DFT results

PBEsol+DMFT predicts that Ti2TaMoPt4Al8 (Fmm2) has a Sommerfeld coefficient γ of 28.53 mJ/(mol K²).
PBEsol+DMFT predicts that RuTiAl (I4mm) (+4.5% shear strain between [110] and [001]) has a Sommerfeld coefficient γ of 16.869 mJ/(mol K²).